First-principles data

According to r²SCAN+rVV10, a film of rutile-type RuO2(100) on cubic SrN2O6(110) has a shortest distance across of 2.13 Å and an interface dipole of 0.571 eV.
At the r²SCAN+rVV10 level, a film of rhombohedral NiS(11-20) on tetragonal CuGaTe2(110) shows a shortest distance across of 2.32 Å and an interface dipole of 0.64 eV.
According to r²SCAN+rVV10, a film of cubic Fe(111) on cubic GaAs(111)B, coincidence cell 3 has a shortest distance across of 2.36 Å and an interface dipole of -1.41 eV.
According to r²SCAN+rVV10, a film of FeB-type TiB(001) on rhombohedral InSe(0001) has a shortest distance across of 2.01 Å and an interface dipole of -1.33 eV.
According to r²SCAN+rVV10, a film of tetragonal Si3Ge(110) [diamond structure (100)] on cubic Si(100), coincidence cell 2 has a shortest distance across of 2.26 Å.
At the r²SCAN+rVV10 level, a film of cubic TiN(100) on cubic CsPbBr3(100) shows a shortest distance across of 2.95 Å and an interface dipole of -0.819 eV.
According to r²SCAN+rVV10, a film of orthorhombic perovskite SrNbO3(010) on tetragonal BaHfN2(001) has a shortest distance across of 2.10 Å and an interface dipole of 1.71 eV.
At the r²SCAN+rVV10 level, P6/mmm TiB2(0001) on Pnma YFeO3(110) shows a shortest distance across of 2.04 Å and an interface dipole of 0.47 eV.
At the r²SCAN+rVV10 level, a film of cubic CsBr(110) on cuprite Cu2O(110) shows a shortest distance across of 2.29 Å and an interface dipole of -1.32 eV.
At the r²SCAN+rVV10 level, a film of anti-ThCr2Si2-type Gd2BiO2(103) on orthorhombic SrGd2O4(001) shows a shortest distance across of 2.17 Å and an interface dipole of 0.84 eV.
According to r²SCAN+rVV10, P63/mmc CrSb(10-11) on P42/m PdS(001) has a shortest distance across of 2.28 Å and an interface dipole of -1.62 eV.
According to r²SCAN+rVV10, Im-3m Ta(110) on I-42d CdGeAs2(110) has a shortest distance across of 2.52 Å and an interface dipole of 0.48 eV.
At the r²SCAN+rVV10 level, Pnnm OsSb2(010) on P43212 SiO2(100) shows a shortest distance across of 1.97 Å and an interface dipole of -2.75 eV.
At the r²SCAN+rVV10 level, a film of tetragonal CoPt(101) on orthorhombic PbO(100) shows a shortest distance across of 2.73 Å and an interface dipole of 1.53 eV.
At the r²SCAN+rVV10 level, P4/mmm Ba2Nb5O9(001) on F-43m AlSb(110) shows a shortest distance across of 3.43 Å and an interface dipole of -2.33 eV.
At the r²SCAN+rVV10 level, a film of α-W(110) on cubic Bi2Sn2O7(110) shows a shortest distance across of 1.81 Å and an interface dipole of 0.62 eV.